Bi4AuTe7 (space group P-3m1, No. 164) / r²SCAN+rVV10 / distance to the convex hull 55 meV atom⁻¹ / E_coh per atom 2.81 eV per atom / D(EF) 0.59 per eV per atom / unrenormalized Sommerfeld coefficient γ0 16.8 mJ/(mol K²) / crystal density 8.15 g/cm³ / formation energy with SOC -0.121 eV per atom